DFT results

Q: What does PBE give for Ba3GeO [Pm-3m, No. 221]?
A: The net spin moment is 0.0 Bohr magnetons per atom.

Task: estimate the r2SCAN result for MnRh [Pm-3m, No. 221] (remark: the magnetic order is undecided).
Answer: net spin moment 0.0 Bohr magnetons per atom